monoclinic BiYRb$_{2}$S$_{4}$ (P2/m); r2SCAN+rVV10 shifted to the HSE06 gap; static index of refraction (electronic only) 2.42; optical dielectric constant 5.86; refractive index at 589 nm 2.60; zero-frequency electronic birefringence Δn(0) 0.182; birefringence value (Δn) at λ = 589 nm 0.245; V-number 10
K3BiP2S8 (P212121); r2SCAN+rVV10 shifted to the HSE06 gap; static index of refraction (electronic only) 2.23; optical dielectric constant 4.99; refractive index at 589 nm 2.36; zero-frequency electronic birefringence Δn(0) 0.067; birefringence value (Δn) at λ = 589 nm 0.092; V-number 13